Calculated properties

formula  space group  functional  remark  formation energy [eV per atom]  experimental value
tetragonal AlRuNi2C  P4/mmm, tetragonal  MS1  doubtful: it includes the strain energy of another functional's geometry  -0.1  -
triclinic C32H20CrF10O4P2  P-1, triclinic  r2SCAN+rVV10  -  -0.4  -
T′-neodymium cuprate  I4/mmm, tetragonal  r2SCAN+U  -  -2.9  -
tetragonal Pt4AgPdPb2  I4/mmm, tetragonal  r²SCAN  doubtful: it includes the strain energy of another functional's geometry  -0.1  -
tetragonal Nb2RhAu  P4/mmm, tetragonal  r²SCAN  -  -0.3  -
Mg2Cu  Fddd  r²SCAN  -  -0.1  formation enthalpy -6.95 kcal/mol, or -0.1 eV/atom (298 K)
monoclinic YScSe2O6F2  Pm, monoclinic  SevenNet-0 (machine-learned potential)  -  -2.4  -
tetragonal LiCa2Ga2N2F  I4/mmm, tetragonal  r²SCAN  -  -1.3  -
monoclinic CsNa3Tl2I6  C2/m, monoclinic  r2SCAN+rVV10  -  -1.2  -
hexagonal ZrZnIn  P63/mmc, hexagonal  PET-OMAD-S (machine-learned potential)  -  -0.2  -
rhombohedral Ag3SbO4  R3c, rhombohedral  r²SCAN  -  -0.6  -
rhombohedral AgRbSn2O3  R-3m, rhombohedral  r²SCAN  -  -1.1  -
trigonal Zn23TiSe24  P3m1, trigonal  r2SCAN+rVV10  -  -0.8  -
tetragonal Sr2CaCu  P4mm, tetragonal  r2SCAN+rVV10  -  0.1  -
orthorhombic NaNpO4  Cmmm, orthorhombic  r²SCAN  -  -2.5  -
monoclinic Rb2SrZn2S4  C2/m, monoclinic  r2SCAN+rVV10  -  -1.5  -
tetragonal AuCuIn4  P4/mmm, tetragonal  r2SCAN+SOC  -  -0.2  -
tetragonal CuAg2Al  I4/mmm, tetragonal  HSE06  doubtful: it relaxed to a cell whose proportions differ from the given one's by over 8%  -0.1  -
Ba4CuAu2  C2/m  PBEsol  -  -0.4  -
CuPdSn  I4/mmm  r²SCAN  -  -0.2  -
orthorhombic In2HfF11  Ibam, orthorhombic  r²SCAN  -  -3.0  -
zinc-blende GeC  F-43m  r²SCAN  -  0.4  -
tetragonal Nb2ReB2  P4/mbm, tetragonal  PBEsol  -  -0.7  -
hexagonal CaCuSb  P63/mmc, hexagonal  r²SCAN  -  -0.8  -